First-principles data

CaTi2SnO6 (Amm2) by r2SCAN -> conventional cell volume (Z = 2) 256.4 Å³
rhombohedral Bi (R-3m) by PW91 -> volume of the conventional unit cell (hexagonal axes) 221.7 Å³, number of atoms in the cell 6
NbCo3B2 (P6/mmm) by LDA -> conventional cell volume 56.58 Å³, number of formula units Z 1
CsPOS2 (Immm) by r2SCAN+rVV10 -> volume of the unit cell (20 atoms) 571.0 Å³
wurtz-stannite AgCd2GaSe4 by r2SCAN+rVV10 -> volume of the conventional unit cell (Z = 2) 423.2 Å³
LaYO3 (P2/m, no. 10) by SCAN -> unit cell volume 149.5 Å³, number of atoms in the cell 10, volume per atom 14.95 Å³
Mg2Fe9ZnO16 (C222, no. 21) by PBE+U -> unit cell volume 625.5 Å³, number of formula units Z 2
NbCr3Al2C2 (P3m1, no. 156) by AM05 -> unit cell volume (8 atoms) 93.81 Å³
Al3Sn (Pm-3m, no. 221) by PET-OMAD-S (machine-learned potential) -> conventional cell volume (Z = 1) 75.42 Å³
KRu2O5(OH) (Cc) by r2SCAN -> unit cell volume 533.2 Å³, number of atoms in the cell 40
TaW2MoS8 (Pmm2, no. 25) by r2SCAN+rVV10 -> cell volume V (12 atoms) 220.7 Å³, volume per atom 18.40 Å³
Al2B2N3P (Amm2, no. 38) by PBEsol -> unit cell volume 158.1 Å³, number of atoms in the cell 16, volume per atom 9.879 Å³
Pb2Cd3S3Se2 (R3m, no. 160) by r2SCAN -> unit-cell volume (hexagonal axes, Z = 3) 915.1 Å³
Al2B5N4P3 (Imm2, no. 44) by PBEsol -> unit cell volume 265.8 Å³, number of atoms in the cell 28
NiAs-type SnCu by PBE -> conventional cell volume (4 atoms) 77.50 Å³, volume per atom 19.37 Å³
YGa3 (Pm-3m, no. 221) by PET-OMAD-S (machine-learned potential) -> conventional cell volume 74.54 Å³, number of formula units Z 1
tetragonal rutile VO2 by PET-OMAD-S (machine-learned potential) -> conventional cell volume 56.99 Å³, number of atoms in the cell 6, volume per atom 9.499 Å³
BaTiNiAs2 (I-4m2, no. 119) by r2SCAN-L -> volume of the unit cell 217.8 Å³, number of atoms in the cell 10
Cd2HgZnTeSe2S (Pm, no. 6) by HSE06 -> unit cell volume 223.9 Å³, number of formula units Z 1
Zr2NbC2N (P-3m1, no. 164) by PBEsol -> cell volume V (Z = 1) 70.99 Å³
Cu2HgSiSe2Te2 (Aem2, no. 39) by r2SCAN -> volume of the conventional unit cell (32 atoms) 815.6 Å³, volume per atom 25.49 Å³
SrAuIn2Ge (I4mm, no. 107) by r2SCAN -> unit cell volume 246.6 Å³, number of atoms in the cell 10
ZnBeTe2 (I-42d, no. 122) by HSEsol -> volume of the conventional unit cell 395.8 Å³, number of formula units Z 4
MgHg4Se2Te3 (R3m, no. 160) by MACE-MPA-0 (machine-learned potential) -> unit cell volume (hexagonal axes) 1025 Å³, number of formula units Z 3, volume per atom 34.18 Å³
wurtzite AlP (P63mc) by PBE -> cell volume V (4 atoms) 83.71 Å³
NaSnP (P63mc) by r2SCAN+rVV10 -> unit cell volume (Z = 2) 150.8 Å³
Nb2Co2Al (C2/m, no. 12) by HSE06 -> unit cell volume 140.5 Å³, number of formula units Z 2, volume per atom 14.05 Å³
Cu2ScAlSe4 (I-42m, no. 121) by PBEsol -> unit cell volume (16 atoms) 358.7 Å³
SrAu3Ga (P4/nmm) by HSE06 -> volume of the conventional unit cell (10 atoms) 226.2 Å³
chalcopyrite MgSnAs2 (I-42d, no. 122) by r2SCAN+rVV10 -> volume of the unit cell (Z = 4) 437.6 Å³
SrFeAlSe4 (P4/nbm, no. 125) by MACE-MPA-0 (machine-learned potential) -> unit-cell volume 380.6 Å³, number of atoms in the cell 14
Ba3Cu4As4 (C2/m, no. 12) by r2SCAN -> unit cell volume (Z = 2) 522.1 Å³